First-principles data

Task: estimate the DFT-LDA result for NaMgP [P63mc].
Answer: cell volume V (Z = 2) 140.8 Å³

Task: estimate the DFT (PBEsol) result for CaAgP [P-62m].
Answer: cell volume V (Z = 3) 172.1 Å³

Q: What does r²SCAN+rVV10 give for NbCuSiSb [Cmcm]?
A: The cell volume V is 2848 Å³ and the number of formula units Z is 40.

Q: What does HSE06 hybrid DFT give for ScMo2Si2 [P4/mbm]?
A: The cell volume V (10 atoms) is 150.8 Å³ and the volume per atom is 15.08 Å³.

Q: What does r2SCAN meta-GGA give for LiAlVO3 [C2]?
A: The cell volume V is 204.7 Å³ and the number of formula units Z is 4.

Q: What does AM05 give for Ti2Ag [I4/mmm]?
A: The cell volume V (Z = 2) is 99.60 Å³.

Task: estimate the MACE-MPA-0 (machine-learned potential) result for LaSnC [P4/nmm].
Answer: cell volume V (6 atoms) 144.1 Å³ and volume per atom 24.02 Å³

Task: estimate the MACE-MPA-0 (machine-learned potential) result for ScHfPd6 [P4/mmm].
Answer: cell volume V (Z = 1) 130.0 Å³